Compound, Space group, Case, Theory, Result
CaMnRuO₆, "P312, #149", absolute temperature 300 K, r2SCAN+U, median speed (heat carriers along the best direction) 2.6 km/s; median lifetime (heat carriers along the best direction) 5.6 ps
PbFCl-type CaHBr, -, absolute temperature 600 K, r2SCAN+rVV10, median speed (heat carriers along the worst direction) 1.1 km/s; median lifetime (heat carriers along the worst direction) 2.6 ps
YPS4, P-1, at 300 K, r2SCAN+rVV10, median speed (heat carriers along the worst direction) 1.3 km/s; median lifetime (heat carriers along the worst direction) 24 ps
EuAl₂Se₄, "Cccm, #66", absolute temperature 600 K, r2SCAN+rVV10, median speed (heat carriers along the best direction) 1.5 km/s; median lifetime (heat carriers along the best direction) 3.4 ps
PtGeSe₄, "C2/m, #12", absolute temperature 300 K, r2SCAN+rVV10, median speed (heat carriers along the worst direction) 1.2 km/s; median lifetime (heat carriers along the worst direction) 96 ps
Co₂TeO₃, "C2/c, #15", absolute temperature 600 K, r2SCAN+U, median speed (heat carriers along the best direction) 2.4 km/s; median lifetime (heat carriers along the best direction) 6.3 ps
Pr₂Ta₂O₇Cl₂, "C2/m, #12", absolute temperature 300 K, r²SCAN, median speed (heat carriers along the best direction) 2.6 km/s; median lifetime (heat carriers along the best direction) 7.0 ps
PdSiSeS₂, "C2/m, #12", absolute temperature 600 K, r2SCAN+rVV10, median speed (heat carriers along the worst direction) 1.2 km/s; median lifetime (heat carriers along the worst direction) 12 ps
BiAl₂S₄, "P4/nnc, #126", absolute temperature 300 K, r²SCAN, median speed (heat carriers along the best direction) 2.4 km/s; median lifetime (heat carriers along the best direction) 10 ps
SrAlGeH, P3m1, at 600 K, r²SCAN, median speed (heat carriers) 2.5 km/s
ZrSnSe₄, "Imm2, #44", absolute temperature 600 K, r2SCAN+rVV10, median speed (heat carriers along the worst direction) 1.3 km/s; median lifetime (heat carriers along the worst direction) 18 ps
YBi₂O₄Cl, "P4/mmm, #123", absolute temperature 600 K, r²SCAN, median speed (heat carriers along the worst direction) 1.3 km/s; median lifetime (heat carriers along the worst direction) 12 ps
Sr₂Bi₂O₂Te₃, "C2/m, #12", absolute temperature 600 K, r2SCAN+rVV10, median speed (heat carriers along the worst direction) 0.93 km/s; median lifetime (heat carriers along the worst direction) 7.4 ps
CuMg₂O₃, "C2/m, #12", absolute temperature 300 K, r²SCAN, median speed (heat carriers along the best direction) 3.9 km/s; median lifetime (heat carriers along the best direction) 14 ps
Gd₂OSeF₂, "P6₃/m, #176", absolute temperature 600 K, r²SCAN, median speed (heat carriers along the best direction) 1.7 km/s; median lifetime (heat carriers along the best direction) 3.9 ps
Li2Ag3PuO6, C2/m, at 300 K, r²SCAN, median speed (heat carriers along the worst direction) 1.4 km/s; median lifetime (heat carriers along the worst direction) 10 ps
Na₂Cu₂ZrS₄, "C2/m, #12", absolute temperature 300 K, r²SCAN, median speed (heat carriers along the worst direction) 2.0 km/s; median lifetime (heat carriers along the worst direction) 6.5 ps
HfSnSe₄, "C2/m, #12", absolute temperature 300 K, r2SCAN+rVV10, median speed (heat carriers along the worst direction) 1.2 km/s; median lifetime (heat carriers along the worst direction) 53 ps
ZnSnO₂, "C2/m, #12", absolute temperature 300 K, r²SCAN, median speed (heat carriers along the worst direction) 0.90 km/s; median lifetime (heat carriers along the worst direction) 4.1 ps
Zn₃GaRhO₆, "R3m, #160", absolute temperature 300 K, r²SCAN, median speed (heat carriers along the worst direction) 2.5 km/s; median lifetime (heat carriers along the worst direction) 48 ps
Mn3PtS8, R-3m, at 600 K, r2SCAN+rVV10, median speed (heat carriers along the worst direction) 1.6 km/s